First-principles data

optB88-vdW run on Cr3Si-type Nb3Pt (remark: doubtful: it includes the strain energy of another functional's geometry) finished: formation energy = -0.41 eV/atom
DFT (r2SCAN) run on NaYbP2O7 (P21/c) finished: formation energy = -2.77 eV/atom
r²SCAN+rVV10 run on C20H12Cl2N2Pd (P-1, #2) finished: formation energy = 0.07 eV/atom
DFT (r2SCAN) run on Nb3Pt2N (P4132, #213) finished: formation energy = -0.90 eV/atom
r²SCAN+rVV10 run on Cs2CaCl3F (Immm, #71) finished: formation energy = -2.84 eV/atom
DFT (r2SCAN) run on HfCo2Ir (P4/mmm, #123) finished: formation energy = -0.39 eV/atom
PET-MAD-S 1.6 (machine-learned potential) run on SnAl2GeP4 (Amm2, #38), Amm2 order with 0% unlike pairs finished: formation energy = -0.23 eV/atom
DFT (r2SCAN) run on Sc5Ni2 (Ibam, #72) finished: formation energy = -0.26 eV/atom